crystal, symmetry, functional, result
BrHORb2, "P21/m, monoclinic", r²SCAN, "bandgap (r2SCAN, SOC not included) 4.13 eV"
C13H9F2NO, "P-1, triclinic", r2SCAN+rVV10, Vzz(O) -15.1 ×10²¹ V/m²; EFG asymmetry parameter η at the O site 0.28; magnitude of the O quadrupole coupling constant 9.37 MHz; maximum oxygen nuclear quadrupole resonance (NQR) frequency 2.77 MHz; Vzz(N) -7.47 ×10²¹ V/m²; EFG asymmetry parameter η at the N site 0.24
CdPbS4Tl2, "I-42m, tetragonal", WC, electron effective mass 0.41 m0
KRhSSe, "C2/m, monoclinic", r²SCAN, hole effective mass mh* harmonically averaged over directions 1.372 m0; G_VRH 35.31 GPa; isotropic Young's modulus in the Voigt–Reuss–Hill (VRH) scheme 89.56 GPa; KRhSe2–KRhS2 mixing energy (P-3m1 endmembers as reference) 10.80 meV per atom; VRH Poisson's ratio 0.268; polycrystalline longitudinal sound velocity 4.788 km s⁻¹